Task: estimate the r2SCAN meta-GGA result for ThCr2Si2-type Rh2BaAs2.
Answer: root-mean-square displacement of barium along the c axis at 298 K 0.110 angstrom, u_rms of Ba perpendicular to c at 298 K 0.103 angstrom, root-mean-square displacement of rhodium along the c axis at 298 K 0.101 angstrom, u_rms of Rh perpendicular to c at 298 K 0.071 angstrom, root-mean-square displacement of arsenic along the c axis at 298 K 0.092 angstrom and u_rms of As perpendicular to c at 298 K 0.083 angstrom

Task: estimate the r2SCAN meta-GGA result for Ga2AuTi2 (space group P4/mbm).
Answer: bare intraband plasma frequency ħω_p 2.28 eV, minimum principal-axis bare plasma energy ħω_p,min 1.72 eV, lowest plasmon energy 14.62 eV, total solar absorptance of an opaque surface 48 %, daylight transmission at 10 nm thickness 21 % and spectral width of the indefinite-permittivity range 0.00 eV

Task: estimate the r2SCAN+rVV10 result for C7H7Br2N (space group P21/c).
Answer: hole effective mass along [101] 1.9 m0, b-axis hole effective mass 9.6 m0 and effective hole mass 13° away from the [10−1] direction 24 m0

Task: estimate the ensemble Monte Carlo (on r2SCAN's valleys corrected by HSE06) result for CdAg2SiSe3S (space group Cm).
Answer: percentage fall in electron velocity from its maximum on doubling the field 29 %, maximum electron drift velocity 1.68 10⁷ cm/s, field required for 90% of maximum electron velocity 25 kV/cm, MC-simulated electron mobility μ_n along the applied field 680 cm2/V·s, field E_p at the maximum of the electron velocity-field characteristic 34 kV/cm and average energy per electron in an electric field of 100 kV/cm 0.830 eV